Simulation summary

Task: estimate the PET-OMat-S+D3(BJ) (machine-learned potential) result for Au2RbCsTe2Se4 (C2, no. 5).
Answer: V/N 31.4 Å³ per atom